DFT results

ordered Ga0.5Al0.5P0.5Sb0.5 (space group Pmm2), +3% biaxial strain in the (010) plane, other dimensions held; SCAN0; calculated band gap: 1.33 eV
Ca2CmTaO6 (space group Pc); r²SCAN shifted to the HSE06 gap; refractive index at 589 nm at 17° to the c axis: 2.00; refractive index along the b axis at 589 nm: 2.04; refractive index for 589 nm light polarised at an angle of 17° to the a-axis: 2.04
HfPd2 (space group Cmcm); DFT (r2SCAN); N_5d(EF) of Hf in states/(eV·Hf atom): 0.73; N_4d(EF) of Pd in states/(eV·Pd atom): 0.11
Im-3m Fe(110) on Ia-3 Sc2O3(110); r²SCAN+rVV10; shortest distance across the interface: 1.94 Å; interface dipole (ID): 2.23 eV
LuAuSnS3 (space group Cmcm); DFT (r2SCAN); calculated Eg^dir: 1.253 eV
Fe3O2(PO4)2 (space group P2_1/c); r²SCAN+U; me* along b: 10 m₀; conduction-band effective mass at 9° from [101]: 29 m₀
PAt3 (space group R-3); HSE06+D3(BJ); electron band mass: 0.33 m₀
Ag2AuNpO6 (space group C2/m); DFT (r2SCAN); formation energy relative to the convex hull: 31 meV per atom; crystal binding energy relative to isolated atoms: 4.34 eV per atom; mass density: 8.86 g/cc; E_form (SOC): -1.327 eV per atom
Sc4Zr9Zn11 (space group Cmmm); DFT (r2SCAN); N_3d(EF) of Sc in states/(eV·Sc atom): 0.73; N_4d(EF) of Zr in states/(eV·Zr atom): 0.93; N_3d(EF) of Zn in states/(eV·Zn atom): 0.012
Mg2Ge3O8 (space group C2/m); an optimally tuned hybrid (PBE-based, with a spin-orbit correction); min. direct gap minus Eg (optimally tuned hybrid DFT): 0.27 eV
MgHfB4 (space group P6/mmm); DFT (r2SCAN); K0: 189 GPa
Ga2Se2S (space group Imm2); r²SCAN+rVV10; m*_DOS (electrons): 0.20 m₀; NC (300 K): 2.2e+18 cm^-3; CB1–CB2 separation: 1.26 eV; valence-band hole effective mass: 1.0 m₀; density of states effective mass of holes: 2.0 m₀; effective DOS Nv (T = 300 K): 6.9e+19 cm^-3